PET-OMat-S (machine-learned potential) predicts that Co2AlSi(110) surface (P4/mmm, no. 123) (11.4 Å thick film) has a γ_surf of 1.68 J m⁻².

r2SCAN gives ZrNb3Fe8(001) surface (P-4m2, no. 115) a γ_surf of 2.60 J m⁻².

SCAN+rVV10 predicts that K2NbCl2Br4(110) surface (C2/m, no. 12) (11.7 Å thick film) (remark: doubtful: it includes the strain energy of another functional's geometry) has a γ_surf of 0.14 J m⁻².

r2SCAN+rVV10 gives the (110) surface of Sr3Sn2S7 (Pbam) (remark: may be polar) a γ_surf of 0.74 J m⁻².

r2SCAN predicts that Mg6Se5S(111) surface (C2/m, no. 12) (terminated by Mg2Se2 over Mg2SeS) has a γ_surf of 0.60 J m⁻².

r2SCAN predicts that a (010)-oriented surface of lithium hexahydroxostannate (Li2Sn(OH)6) (P21/c, no. 14) (terminated by H over a half layer of Li2O4H2, H, O and Sn) has a γ_surf of 0.41 J m⁻².

PET-OMat-S (machine-learned potential) predicts that YAgSe2(001) surface (P212121, no. 19) (6.8 Å thick film) has a γ_surf of 0.32 J m⁻².

r2SCAN gives Nd2CoGe2(20-1) surface (C2/m, no. 12) a γ_surf of 0.74 J m⁻².

r2SCAN gives α-niobium dioxide(100) surface a γ_surf of 1.03 J m⁻².

r2SCAN+rVV10 gives the (21-30) surface of Rb2Te2 (P-62m) (remark: may be polar) a γ_surf of 0.28 J m⁻².

r2SCAN gives Sr6Rh2Ag(11-20) surface (P-31m, no. 162) (14.7 Å thick film) a γ_surf of 0.61 J m⁻².

r2SCAN+rVV10 gives MgZn4Se5(10-11) surface (P3m1, no. 156) a γ_surf of 0.60 J m⁻².

r2SCAN gives Li2Sr2Mg15(12-32) surface (R-3m, no. 166) a γ_surf of 0.73 J m⁻².

r2SCAN+rVV10 predicts that KNaAl2Sb8(013) surface (Pmn21, no. 31) (remark: may be polar) has a γ_surf of 0.60 J m⁻².

r2SCAN predicts that Ti2Ni2Ga(310) surface (P42/mnm, no. 136) (NM calculation) has a γ_surf of 2.10 J m⁻².

HSE06 predicts that Ti6GaN(11-20) surface (R-3, no. 148) (3.8 Å thick film) (remark: doubtful: it includes the strain energy of another functional's geometry) has a γ_surf of 2.29 J m⁻².

r2SCAN+D3(BJ)-ATM gives a (11-20)-oriented surface of strontium stannate (SrSnO3) (R-3c, no. 167) (8.6 Å thick film) a γ_surf of 1.52 J m⁻².

r2SCAN gives Mg6Ni(-113) surface (P-1, no. 2) (NM calculation) a γ_surf of 0.85 J m⁻².

r2SCAN gives Sc6Os6Ge3SiB2(10-12) surface (P-6, no. 174) a γ_surf of 2.21 J m⁻².

r2SCAN predicts that MnCo3B4(012) surface (Pm, no. 6) has a γ_surf of 2.04 J m⁻².

r2SCAN gives monoclinic lanthanum dititanate(100) surface (terminated by TiO2 over TiO) a γ_surf of 1.05 J m⁻².

r2SCAN gives Zr6O2N(120) surface (Pnnm, no. 58) a γ_surf of 1.82 J m⁻².

r2SCAN predicts that ScAuGe(20-23) surface (P63mc, no. 186) has a γ_surf of 1.35 J m⁻².

r2SCAN+rVV10 predicts that the (001) surface of HBO2 (P212121) has a γ_surf of 0.42 J m⁻².